First-principles data

r2SCAN meta-GGA predicts that SrAu3Al4 [P4/mmm] has a states at Fermi level with spin-orbit coupling of 0.35 per eV per atom.

DFT (PBEsol) gives Al6 Mg1 Sc1 [#123] (-1% biaxial strain in the (001) plane) a volume of 17 Å³ per atom.

r²SCAN+DMFT at 600 K gives Ba1 Cr1 N2 [#122] (double counting: following, bands: r2scan, kelvin: 600) a magnetic ions' share of the states at the poorer edge of the gap by DMFT, taken as 0 if there is no gap or a wide band sets it of 0.00 %.

DFT (PBEsol) predicts that B1 Fe1 [#63] (+1.2% biaxial strain in the (001) plane) (remark: without LO-TO splitting) has a highest zone-center phonon of 760 cm⁻¹.

PBEsol+DMFT predicts that Ag5 Al1 Co1 [#107] has a largest lasting moment of a d shell in the paramagnet of 1.721 μB and a largest instantaneous moment of a d shell of 1.881 μB.

HSE06+D3 predicts that NaCl-type RbBr has a bulk modulus of 16 GPa. As measured, it has a bulk modulus of 13 GPa (rocksalt, 293 K).

r²SCAN+rVV10 gives a substitutional Ni impurity at the Ga site in β-GaSe (1 in 16) (remark: doubtful: the run may have ended in a false, metastable or unconverged electronic or spin state) a substitution energy of 1.9 eV.

r2SCAN meta-GGA gives Gd3 Pd4 Si4 [#71] a largest atomic moment of 7.11 μB, a magnetisation of 0.00 T, a size of the spin polarisation at Fermi level of 0.00 % and a lead of parallel spins over the best other order of -7 meV per magnetic atom.

HISS predicts that Au1 Li1 Nb1 [#67] (at 9 GPa) has a volume of 15 Å³ per atom.

r2SCAN meta-GGA gives Cr1 N3 Sr2 [#63] a log moment slope with log volume of 3.10 and a hydrostatic bulk modulus of 98.0 GPa.

r2SCAN meta-GGA predicts that Ag7 Sc1 Zn5 [#44] has a nearest neighbours (Zn–Zn) of 2.54 Å, a nearest neighbours (Ag–Zn) of 2.64 Å and a nearest neighbours (Sc–Ag) of 3.14 Å.

r²SCAN+rVV10 with HSE06 band edges gives CoSb3(110) with a MgSe2(110) overlayer a valence offset (film less substrate) of -1.07 eV and a conduction offset (film less substrate) of 0.81 eV.